{"formula": "orthorhombic Nb-Rh-Co-Ni compound NbRhCo2Ni2", "sg": "Imm2", "xc": "PET-OMat-S (machine-learned potential)", "unit cell volume [Å³]": 148.5, "number of formula units Z": 2}
{"formula": "monoclinic BaCeGeO5", "sg": "C2/c", "xc": "r2SCAN", "unit cell volume (Z = 4) [Å³]": 528.6}
{"formula": "orthorhombic Fe-Al compound Fe5Al6", "sg": "Immm", "xc": "PET-OMat-S (machine-learned potential)", "volume of the conventional unit cell (22 atoms) [Å³]": 284.4, "volume per atom [Å³]": 12.93}
{"formula": "AuHg2GaS4", "sg": "I-42m", "xc": "PET-OMat-S (machine-learned potential)", "unit-cell volume [Å³]": 388.5, "number of atoms in the cell": 16, "volume per atom [Å³]": 24.28}